DFT results

Ba3(BO3)(PO4) (P6_3mc, no. 186)
functional: r²SCAN
remark: signs depend on the cell's orientation
second-harmonic coefficient (d31): -0.53 pm/V
second-harmonic coefficient (d33): -0.52 pm/V